Simulation summary

Task: estimate the r2SCAN+rVV10 result for triclinic C$_{14}$H$_{14}$F$_{2}$N$_{2}$NiO$_{10}$S$_{2}$ (P$\bar{1}$, #2).
Answer: C 2p electron count per atom (filled states) 2.6, carbon 2p band centre (filled states only, valence band top at zero) -5.25 eV, O 2p electron count per atom (filled states) 4.8, oxygen 2p band centre (filled states only, valence band top at zero) -4.27 eV, S 3p electron count per atom (filled states) 1.5 and sulfur 3p band centre (filled states only, valence band top at zero) -7.53 eV

Q: What does r2SCAN give for rhombohedral Zr$_{5}$C$_{4}$ (R$\bar{3}$m, #166)?
A: The Zr 4d electron count per atom (filled states) is 2.8, the C 2p electron count per atom (filled states) is 3.3 and the occupied C 2p band center relative to the Fermi level is -3.03 eV.

Q: What does r2SCAN give for orthorhombic Ca$_{2}$Pt$_{3}$Al$_{5}$ (Cmc2$_{1}$, #36)?
A: The Pt 5d electron count per atom (filled states) is 9.1, the occupied Pt 5d band center relative to the Fermi level is -3.94 eV, the Al 3p electron count per atom (filled states) is 2.3 and the occupied Al 3p band center relative to the Fermi level is -3.29 eV.

Task: estimate the r2SCAN result for CuInGa (Pmmm).
Answer: Cu 3d electron count per atom (filled states) 9.7, occupied Cu 3d band center relative to the Fermi level -3.66 eV, In 5s electron count per atom (filled states) 1.1, occupied In 5s band center relative to the Fermi level -5.83 eV, In 5p electron count per atom (filled states) 2.1 and occupied In 5p band center relative to the Fermi level -3.72 eV

Q: What does r2SCAN+rVV10 give for tetragonal Cs$_{3}$PaSe$_{8}$ (I$\bar{4}$2m, #121)?
A: The Cs 5p electron count per atom (filled states) is 6.0, the cesium 5p band centre (filled states only, valence band top at zero) is -8.25 eV, the Pa 6d electron count per atom (filled states) is 2.8, the Pa 5f electron count per atom (filled states) is 1.7, the protactinium 5f band centre (filled states only, valence band top at zero) is -1.38 eV and the Se 4p electron count per atom (filled states) is 4.4.

Q: What does r2SCAN give for orthorhombic Cs$_{4}$Cd$_{2}$PbSn (Amm2, #38)?
A: The Cs 5p electron count per atom (filled states) is 6.0, the cesium 5p band centre (filled states only, valence band top at zero) is -10.27 eV, the Cd 4d electron count per atom (filled states) is 10, the cadmium 4d band centre (filled states only, valence band top at zero) is -8.85 eV, the Pb 6s electron count per atom (filled states) is 1.8 and the lead 6s band centre (filled states only, valence band top at zero) is -7.88 eV.

Task: estimate the r2SCAN result for hexagonal Sc$_{5}$MgAl$_{3}$ (P6$_{3}$/mcm, #193).
Answer: Sc 3d electron count per atom (filled states) 1.9, occupied Sc 3d band center relative to the Fermi level -1.30 eV, Al 3p electron count per atom (filled states) 2.8 and occupied Al 3p band center relative to the Fermi level -1.86 eV

Task: estimate the r2SCAN+rVV10 result for C13H13N (P21).
Answer: C 2p electron count per atom (filled states) 2.9, carbon 2p band centre (filled states only, valence band top at zero) -4.53 eV, H 1s electron count per atom (filled states) 0.7, hydrogen 1s band centre (filled states only, valence band top at zero) -5.07 eV, N 2p electron count per atom (filled states) 3.6 and nitrogen 2p band centre (filled states only, valence band top at zero) -2.94 eV

Q: What does r2SCAN give for Ti5CrSb2 (I4/mcm)?
A: The Sb 5p electron count per atom (filled states) is 3.8 and the occupied Sb 5p band center relative to the Fermi level is -3.81 eV.

Task: estimate the r2SCAN+rVV10 result for hexagonal GdPo (P$\bar{6}$m2, #187).
Answer: Gd 5d electron count per atom (filled states) 2.2, occupied Gd 5d band center relative to the Fermi level -2.72 eV, Gd 4f electron count per atom (filled states) 7.0, occupied Gd 4f band center relative to the Fermi level -6.46 eV, Po 6p electron count per atom (filled states) 4.4 and occupied Po 6p band center relative to the Fermi level -3.66 eV

Q: What does r2SCAN+rVV10 give for C12H15ClN4O7 (P-1)?
A: The N 2p electron count per atom (filled states) is 3.8, the nitrogen 2p band centre (filled states only, valence band top at zero) is -5.17 eV, the Cl 3p electron count per atom (filled states) is 5.0 and the chlorine 3p band centre (filled states only, valence band top at zero) is -3.20 eV.

Task: estimate the r2SCAN result for Ho3Ni6Ga2 (Im-3m).
Answer: Ga 4p electron count per atom (filled states) 2.5 and occupied Ga 4p band center relative to the Fermi level -3.35 eV

Q: What does r2SCAN give for rhombohedral TeO$_{3}$ (R$\bar{3}$c, #167)?
A: The Te 5s electron count per atom (filled states) is 0.7, the tellurium 5s band centre (filled states only, valence band top at zero) is -10.07 eV, the Te 5p electron count per atom (filled states) is 1.2, the tellurium 5p band centre (filled states only, valence band top at zero) is -5.99 eV, the O 2p electron count per atom (filled states) is 5.0 and the oxygen 2p band centre (filled states only, valence band top at zero) is -2.30 eV.

Q: What does r2SCAN+rVV10 give for orthorhombic K$_{3}$MgBr$_{6}$ (Cmc2$_{1}$, #36)?
A: The K 3p electron count per atom (filled states) is 6.0, the occupied K 3p band center relative to the Fermi level is -12.33 eV, the Br 4p electron count per atom (filled states) is 5.6 and the occupied Br 4p band center relative to the Fermi level is -1.53 eV.

Q: What does r2SCAN+rVV10 give for rhombohedral Sb$_{4}$Te$_{3}$ (R$\bar{3}$m, #166)?
A: The Sb 5s electron count per atom (filled states) is 1.9, the occupied Sb 5s band center relative to the Fermi level is -9.44 eV, the Sb 5p electron count per atom (filled states) is 3.0, the occupied Sb 5p band center relative to the Fermi level is -3.83 eV, the Te 5s electron count per atom (filled states) is 1.9 and the occupied Te 5s band center relative to the Fermi level is -11.74 eV.

Q: What does r2SCAN give for orthorhombic BaMg$_{2}$Ga (Cmcm, #63)?
A: The Ba 5p electron count per atom (filled states) is 6.0, the occupied Ba 5p band center relative to the Fermi level is -13.94 eV, the Ga 4s electron count per atom (filled states) is 1.7, the occupied Ga 4s band center relative to the Fermi level is -6.03 eV, the Ga 4p electron count per atom (filled states) is 3.8 and the occupied Ga 4p band center relative to the Fermi level is -1.63 eV.